* KBaVP2 in C2/m: r2SCAN ρ 3.48 g/cm^3, energy relative to competing phases 21 meV atom⁻¹, cohesive energy per atom 3.75 eV atom⁻¹